{"compound": "In₂AlSb₃", "space_group": "No. 119", "system": "native In interstitial (Inᵢ)", "method": "hybrid DFT (HSE06)", "(0/1+) thermodynamic transition level above the valence band edge [eV]": 0.94, "(0/1+) thermodynamic transition level below the conduction band edge [eV]": 0.00}
{"compound": "tetragonal barium metatitanate", "space_group": "No. 99", "system": "Nb dopant on a Ti site (NbTi)", "method": "hybrid DFT (HSE06)", "remark": "further charges may be stable; By its imaginary polar vibration the perfect crystal would distort at 0 K, and these numbers are for the undistorted form", "(0/1+) thermodynamic transition level above the valence band edge [eV]": 3.35, "(0/1+) thermodynamic transition level below the conduction band edge [eV]": 0.00}
{"compound": "BaLa2O4", "space_group": "Fd-3m", "system": "Mg on La's site", "method": "r2SCAN with HSE06 band edges", "(1−/1+) thermodynamic transition level above the valence band edge [eV]": 1.11, "(1−/1+) thermodynamic transition level below the conduction band edge [eV]": 3.72}
{"compound": "Zn₄B₆O₁₃", "space_group": "No. 217", "system": "Li dopant on a Zn site (LiZn)", "method": "DD-RSH-CAM", "remark": "further charges may be stable", "(1−/0) thermodynamic transition level above the valence band edge [eV]": 2.40, "(1−/0) thermodynamic transition level below the conduction band edge [eV]": 5.18}